First-principles data

In38.4Zn2O59.6 glass; r2SCAN+rVV10 (remark: a learned potential made the glass); ε∞ 4.57; static relative permittivity 16.9
Al30.4Mg14.3O45.9N9.4 glass; r2SCAN+rVV10 (remark: a learned potential made the glass); ε∞ 2.99; static relative permittivity 9.51
amorphous Zr58Ta36Ti6 oxide; r2SCAN+rVV10 (remark: a learned potential made the glass); ε∞ 4.64; static relative permittivity 22.1
Hf13.8Al12.3La11.2O62.8 glass; r2SCAN+rVV10 (remark: a learned potential made the glass); ε∞ 3.80; static relative permittivity 18.3